Q: What does Boltzmann equation in r²SCAN give for Rb4B6Sb11 [#196] (temperature: 300)?
A: The mean width of the phonons, as a share of their frequency, in r2SCAN at 300 K is 3.7 %.

Task: estimate the Boltzmann equation in r²SCAN result for Hg4CdSe5 [#119].
Answer: mean width of the phonons, as a share of their frequency, in r2SCAN at 300 K 9.8 %